Calculated properties

## LiRhS$_2$ (P$\bar{3}$m1)
r2SCAN results
κ$_{lat}$ along the a axis at room temperature from the phonon Boltzmann equation in r2SCAN: 14.57 W/(m K)
lattice thermal cond. κ$_{latt}$ ∥ b (T = 300 K, r2SCAN, Boltzmann eq.): 14.57 W/(m K)
c-axis lattice thermal conductivity at room temperature from the Boltzmann transport equation with r2SCAN: 1.79 W/(m K)
cutoff MFP giving half of the total lattice thermal conductivity at room temperature by the BTE with the r2SCAN meta-GGA: 26.9 nm
average lattice thermal conductivity κ$_L$ at room temperature without isotope scattering (Boltzmann transport equation, r2SCAN): 10.42 W/(m K)
Γ$_{4ph}$/Γ$_{total}$ of heat-carrying phonons (r2SCAN, 300 K): 12.9 %

## Ca3Ga2Ge4O14 (C2)
r2SCAN results
κ$_{lat}$ along the a axis at room temperature from the phonon Boltzmann equation in r2SCAN: 1.32 W/(m K)
lattice thermal cond. κ$_{latt}$ ∥ b (T = 300 K, r2SCAN, Boltzmann eq.): 1.23 W/(m K)
c-axis lattice thermal conductivity at room temperature from the Boltzmann transport equation with r2SCAN: 1.58 W/(m K)
cutoff MFP giving half of the total lattice thermal conductivity at room temperature by the BTE with the r2SCAN meta-GGA: 1.8 nm
average lattice thermal conductivity κ$_L$ at room temperature without isotope scattering (Boltzmann transport equation, r2SCAN): 1.38 W/(m K)
four-phonon contribution to the total scattering rate of heat-carrying phonons at room temperature (BTE, r2SCAN): 29.6 %

## InAlN$_2$ (P3m1)
r2SCAN results
κ$_{lat}$ along the a axis at room temperature from the phonon Boltzmann equation in r2SCAN: 98.93 W/(m K)
lattice thermal cond. κ$_{latt}$ ∥ b (T = 300 K, r2SCAN, Boltzmann eq.): 98.93 W/(m K)
c-axis lattice thermal conductivity at room temperature from the Boltzmann transport equation with r2SCAN: 67.95 W/(m K)
cutoff MFP giving half of the total lattice thermal conductivity at room temperature by the BTE with the r2SCAN meta-GGA: 234.1 nm
average lattice thermal conductivity κ$_L$ at room temperature without isotope scattering (Boltzmann transport equation, r2SCAN): 89.46 W/(m K)
four-phonon contribution to the total scattering rate of heat-carrying phonons at room temperature (BTE, r2SCAN): 5.0 %

## dolomite-type SrSn(BO$_3$)$_2$ (R$\bar{3}$)
r2SCAN results
κ$_{lat}$ along the a axis at room temperature from the phonon Boltzmann equation in r2SCAN: 8.72 W/(m K)
lattice thermal cond. κ$_{latt}$ ∥ b (T = 300 K, r2SCAN, Boltzmann eq.): 8.72 W/(m K)
c-axis lattice thermal conductivity at room temperature from the Boltzmann transport equation with r2SCAN: 5.59 W/(m K)
cutoff MFP giving half of the total lattice thermal conductivity at room temperature by the BTE with the r2SCAN meta-GGA: 42.9 nm
average lattice thermal conductivity κ$_L$ at room temperature without isotope scattering (Boltzmann transport equation, r2SCAN): 7.77 W/(m K)
four-phonon contribution to the total scattering rate of heat-carrying phonons at room temperature (BTE, r2SCAN): 7.4 %